Simulation summary

formula & symmetry & method & remark & unit cell volume [Å³] & number of formula units Z \\
\hline
Sr$_{2}$Au & Cmce & AM05 & doubtful: it relaxed to a cell whose proportions differ from the given one's by over 8% & 463.3 & 4 \\